Simulation summary

Compound & Space group & Theory & Result \\
\hline
C8H18O4S4 & C2/c, no. 15 & r²SCAN+rVV10 & 2p orbital population per C atom (occupied states) 3.2; occupied C 2p band center relative to the valence band maximum -4.00 eV; 1s orbital population per H atom (occupied states) 0.8; occupied H 1s band center relative to the valence band maximum -5.05 eV; 2p orbital population per O atom (occupied states) 4.8; occupied O 2p band center relative to the valence band maximum -3.12 eV \\
Zn3BaFr2F12 & R-3m, no. 166 & r2SCAN meta-GGA & 5p orbital population per Ba atom (occupied states) 5.9; Ba 5p-band center vs. EF (occupied states) -9.33 eV; 3d orbital population per Zn atom (occupied states) 9.7; Zn 3d-band center vs. EF (occupied states) -4.35 eV; 2p orbital population per F atom (occupied states) 5.7; F 2p-band center vs. EF (occupied states) -2.16 eV \\
Ba3NCl3 & C2/m, no. 12 & r²SCAN+rVV10 & 5p orbital population per Ba atom (occupied states) 6.0; occupied Ba 5p band center relative to the valence band maximum -12.56 eV; 2p orbital population per N atom (occupied states) 4.7; occupied N 2p band center relative to the valence band maximum -0.23 eV; 3p orbital population per Cl atom (occupied states) 5.7; occupied Cl 3p band center relative to the valence band maximum -4.15 eV \\
ZnS (zinc sulphide) & P3m1, no. 156 & r2SCAN meta-GGA & 3d orbital population per Zn atom (occupied states) 10; occupied Zn 3d band center relative to the valence band maximum -6.13 eV; 3p orbital population per S atom (occupied states) 5.2; occupied S 3p band center relative to the valence band maximum -2.62 eV \\
MoThB4 & Cmmm, no. 65 & r2SCAN meta-GGA & 6d orbital population per Th atom (occupied states) 2.5; Th 6d-band center vs. EF (occupied states) -3.97 eV; 5f orbital population per Th atom (occupied states) 0.6; Th 5f-band center vs. EF (occupied states) -2.44 eV; 4d orbital population per Mo atom (occupied states) 5.0; Mo 4d-band center vs. EF (occupied states) -3.07 eV \\
Ga3Ir2Ni & P-3m1, no. 164 & r2SCAN meta-GGA & 3d orbital population per Ni atom (occupied states) 8.9; Ni 3d-band center vs. EF (occupied states) -2.17 eV; 5d orbital population per Ir atom (occupied states) 8.1; Ir 5d-band center vs. EF (occupied states) -3.47 eV; 4s orbital population per Ga atom (occupied states) 1.0; Ga 4s-band center vs. EF (occupied states) -8.38 eV \\
RhFeSr2O6 & Fm-3m, no. 225 & r²SCAN+U & 3d orbital population per Fe atom (occupied states) 5.7; Fe 3d-band center vs. EF (occupied states) -5.96 eV; 4d orbital population per Rh atom (occupied states) 6.7; Rh 4d-band center vs. EF (occupied states) -4.45 eV; 2p orbital population per O atom (occupied states) 5.1; O 2p-band center vs. EF (occupied states) -3.03 eV \\
ZrScAs2 & P4/mmm, no. 123 & r2SCAN meta-GGA & 3d orbital population per Sc atom (occupied states) 1.8; Sc 3d-band center vs. EF (occupied states) -3.11 eV; 4d orbital population per Zr atom (occupied states) 3.0; 4s orbital population per As atom (occupied states) 1.5; As 4s-band center vs. EF (occupied states) -11.66 eV; 4p orbital population per As atom (occupied states) 3.9 \\
PdMg6 & Cmcm, no. 63 & r2SCAN meta-GGA & 4d orbital population per Pd atom (occupied states) 9.7; Pd 4d-band center vs. EF (occupied states) -3.33 eV \\
MgCrO(PO4) & C2/c & r²SCAN+U & 3d orbital population per Cr atom (occupied states) 4.0; occupied Cr 3d band center relative to the valence band maximum -2.67 eV; 3p orbital population per P atom (occupied states) 1.1; occupied P 3p band center relative to the valence band maximum -7.31 eV; 2p orbital population per O atom (occupied states) 5.1; occupied O 2p band center relative to the valence band maximum -4.65 eV \\
MnBi3Ba4O12 & Im-3m, no. 229 & r2SCAN meta-GGA & 5p orbital population per Ba atom (occupied states) 5.9; Ba 5p-band center vs. EF (occupied states) -11.99 eV; 6s orbital population per Bi atom (occupied states) 1.3; Bi 6s-band center vs. EF (occupied states) -8.82 eV; 6p orbital population per Bi atom (occupied states) 1.2; Bi 6p-band center vs. EF (occupied states) -5.18 eV \\
C15H10Cl2N4O2 & P-1, no. 2 & r²SCAN+rVV10 & 2p orbital population per N atom (occupied states) 3.5; occupied N 2p band center relative to the valence band maximum -4.23 eV; 3p orbital population per Cl atom (occupied states) 5.1; occupied Cl 3p band center relative to the valence band maximum -3.61 eV \\
Pd2La2Ge & C2/c, no. 15 & r2SCAN meta-GGA & 4s orbital population per Ge atom (occupied states) 1.4; Ge 4s-band center vs. EF (occupied states) -8.55 eV; 4p orbital population per Ge atom (occupied states) 3.0; Ge 4p-band center vs. EF (occupied states) -2.38 eV \\
TiPd2Te3 & P21/m, no. 11 & r²SCAN+rVV10 & 5p orbital population per Te atom (occupied states) 4.2; Te 5p-band center vs. EF (occupied states) -2.99 eV \\
NaCl-type americium mononitride & - & r2SCAN meta-GGA & 6d orbital population per Am atom (occupied states) 1.4; Am 6d-band center vs. EF (occupied states) -2.60 eV; 5f orbital population per Am atom (occupied states) 6.3; Am 5f-band center vs. EF (occupied states) -0.72 eV; 2p orbital population per N atom (occupied states) 3.8; N 2p-band center vs. EF (occupied states) -2.68 eV \\
AgLiF4 & C2/c, no. 15 & r2SCAN meta-GGA & 4d orbital population per Ag atom (occupied states) 8.9; occupied Ag 4d band center relative to the valence band maximum -3.00 eV; 2p orbital population per F atom (occupied states) 5.6; occupied F 2p band center relative to the valence band maximum -2.19 eV \\
AuCaSr2Ba & P4/mmm, no. 123 & r2SCAN meta-GGA & 5p orbital population per Ba atom (occupied states) 6.0; Ba 5p-band center vs. EF (occupied states) -14.84 eV; 5d orbital population per Au atom (occupied states) 9.9; Au 5d-band center vs. EF (occupied states) -4.94 eV \\
ZrNpCaO6 & P-31c, no. 163 & r²SCAN+U & 2p orbital population per O atom (occupied states) 4.7; occupied O 2p band center relative to the valence band maximum -2.14 eV \\
CuPdLa2As2O2 & P-4m2, no. 115 & r2SCAN meta-GGA & 2p orbital population per O atom (occupied states) 4.7; O 2p-band center vs. EF (occupied states) -3.84 eV \\
Bi2Pd8S & Immm, no. 71 & r2SCAN meta-GGA & 3p orbital population per S atom (occupied states) 4.3; S 3p-band center vs. EF (occupied states) -6.12 eV \\
CH3N4NaO2 & P21/c, no. 14 & r²SCAN+rVV10 & 1s orbital population per H atom (occupied states) 0.4; occupied H 1s band center relative to the valence band maximum -7.81 eV \\
SnCuEr & P63/mmc, no. 194 & r2SCAN meta-GGA & 5p orbital population per Sn atom (occupied states) 3.4; Sn 5p-band center vs. EF (occupied states) -2.71 eV \\
Cu2NiMg & I4/mmm, no. 139 & r2SCAN meta-GGA & 3d orbital population per Ni atom (occupied states) 9.1; Ni 3d-band center vs. EF (occupied states) -1.34 eV; 3d orbital population per Cu atom (occupied states) 9.8; Cu 3d-band center vs. EF (occupied states) -3.09 eV \\
La4O4S3 & Amm2, no. 38 & r2SCAN meta-GGA & 5d orbital population per La atom (occupied states) 1.3; occupied La 5d band center relative to the valence band maximum -2.57 eV; 4f orbital population per La atom (occupied states) 0.2; occupied La 4f band center relative to the valence band maximum -1.76 eV; 2p orbital population per O atom (occupied states) 4.7; occupied O 2p band center relative to the valence band maximum -2.29 eV \\